GGA-PBEsol gives Li3Te (Pm-3m) (remark: doubtful) an average electron speed at the Fermi level of 7.699 10⁵ m/s.